* CuMg₇ [P6̄m2, No. 187]: r²SCAN electrons per atom (filled shells, Cu 3d) 9.9, band centre from the Fermi level (filled shells, Cu 3d) -2.84 eV